Simulation summary

Calculations on Cd₄MgSc₃ (space group P4/mmm) with r2SCAN meta-GGA (remark: the magnetic order is undecided) yield a net magnetic moment of 0.00 μB per formula unit.
With r2SCAN meta-GGA, we obtain for Gd2PtSb2 (space group P63mc) a total magnetic moment of 0.01 μB/formula unit.
Calculations on PtZn3 (space group I4/mmm) with r2SCAN meta-GGA yield a magnetic moment of 0.00 μB/formula unit.
Calculations on ThCrLaN₄ (space group I4mm) with r2SCAN meta-GGA (remark: the magnetic order is undecided) yield a net moment of 0.00 μB per formula unit.
Calculations on Hf₂SrRaO₆ (space group Imm2) with r2SCAN meta-GGA yield a magnetic moment per formula unit of 0.00 μB.
Calculations on Ag₂Co₃Ti₂ (space group R3m) with vdW-DF-cx (remark: another spin order may be lower) yield a magnetic moment per formula unit of 3.17 μB.
Calculations on FePdP (space group P4/nmm) with r2SCAN meta-GGA (remark: doubtful: two programs disagree under PBEsol; other calculations of this phase find no net moment) yield a magnetic moment of 0.92 μB/formula unit.
With r2SCAN+U, we obtain for FeBaO₃ (space group R-3m) (remark: the magnetic order is undecided) a net moment of 0.00 μB per formula unit.
Calculations on MnCu₃Cs₂O₄ (space group Ibam) with PBE+U (remark: another spin order may be lower) yield a magnetic moment per formula unit of 6.0 μB.
Calculations on Pt₂Te₃Se (space group P-3m1) with r2SCAN+rVV10 yield a magnetic moment per formula unit of 0.00 μB.
Calculations on MoV₃Se₈ (space group Pm) with r2SCAN+rVV10 yield a total magnetic moment per formula unit of 2.77 μB.
With r2SCAN meta-GGA, we obtain for IrFe₄MnHf₂ (space group Fd-3m) a total spin moment of 11.90 μB/formula unit.
With DFT (PBEsol), we obtain for ZrRhCu (space group Cmcm) a total spin moment of 0.00 μB/formula unit.
With r2SCAN meta-GGA, we obtain for Sr2FeNbO6 (space group C2/m) a total magnetic moment per formula unit of 0.00 μB.
With r2SCAN+U, we obtain for V₂Ga₄O₉ (space group P-3c1) a total spin moment per formula unit of 0.00 μB.
Calculations on MoV₃Cs₂F₁₂ (space group R-3m) with r2SCAN+U yield a net moment of 11.00 μB per formula unit.
With r2SCAN+rVV10, we obtain for InLiGeS₄ (space group Pc) a net magnetic moment per formula unit of 0.00 μB.
Calculations on FeV₃N (space group Cmcm) with r2SCAN meta-GGA yield a net magnetic moment of 0.00 μB/formula unit.
With r2SCAN meta-GGA, we obtain for AuCa₂Si₃ (space group P6/mmm) a total magnetic moment of 0.00 μB per formula unit.
Calculations on Sn₅Zn₃Ir₂ (space group P3) with r2SCAN meta-GGA yield a net moment per formula unit of 0.00 μB.
Calculations on C4H12I2CuN20 (space group P4nc) with r2SCAN+D3(BJ) (remark: another spin order may be lower) yield a net moment of 1.00 μB per formula unit.
With r2SCAN+rVV10, we obtain for BaIrCl6 (space group C2/c) a total spin moment of 0.00 μB/formula unit.
With DFT (PBEsol), we obtain for Zn₃FeMn₂ (space group P4/mmm) (remark: not the ground state) a magnetic moment per formula unit of 2.26 μB.
With r2SCAN meta-GGA, we obtain for NpAgSe₂ (space group P2₁/c) a net moment of 4.0 μB/formula unit.